First-principles data

We ran r2SCAN+D3(BJ) on Ag2Bi2O2SSe in P4mm and found that its cell volume (Z = 1) is 144.9 Å³ and its volume per atom is 18.11 Å³.
We ran DFT-r2SCAN on Sr10Mg5W2Mo3O30 in C2/m and found that its conventional cell volume is 1232 Å³ and its number of formula units Z is 2.
When SnHfSi2O8 in Imm2 is calculated with DFT-r2SCAN, the unit-cell volume is 241.2 Å³, the number of atoms in the cell is 24 and the volume per atom is 10.05 Å³.
We ran optB88-vdW on Nb2Zr2B3 in C2/m and found that its unit cell volume is 209.9 Å³ and its number of atoms in the cell is 14.
When UPt2Si2 in P4/nmm is calculated with DFT-PBEsol, the unit cell volume is 168.6 Å³ and the number of formula units Z is 2.
We ran r2SCAN+rVV10 on Gd2SnI2 in P-3m1 and found that its conventional cell volume (Z = 1) is 179.8 Å³ and its volume per atom is 35.97 Å³.
When ScBi3Sb2Se9 in P3m1 is calculated with rev-vdW-DF2, the unit-cell volume is 414.7 Å³, the number of formula units Z is 1 and the volume per atom is 27.64 Å³.
We ran DFT-PBE on Ti2N2O in Cmc21 and found that its unit cell volume (20 atoms) is 334.3 Å³.
When CaLaSn4 in F-43m is calculated with r2SCAN+SOC, the volume of the conventional unit cell (24 atoms) is 687.8 Å³.
When PdIn2Se4 in P4/mcc is calculated with r2SCAN+rVV10, the volume of the unit cell (14 atoms) is 360.5 Å³.
We ran AM05 on 1T-nickel ditelluride in P-3m1 and found that its unit cell volume (Z = 1) is 65.43 Å³.
We ran DFT-PBE on Ag2AlInTe4 in I-4 and found that its unit cell volume is 527.9 Å³ and its number of formula units Z is 2.
When RhCu8 in I4/mmm is calculated with DFT-HSE06, the cell volume is 219.4 Å³ and the number of atoms in the cell is 18.
When GaAl2BSb4 in Pm is calculated with DFT-PBE, the cell volume V is 215.5 Å³ and the number of formula units Z is 1.
When indium arsenide (InAs) in P4/mmm is calculated with PBE+D3, the volume of the unit cell (Z = 1) is 47.89 Å³ and the volume per atom is 23.95 Å³.
We ran DFT-PBEsol on Y16Pt7Ge8 in Pm and found that its volume of the unit cell (Z = 1) is 707.1 Å³.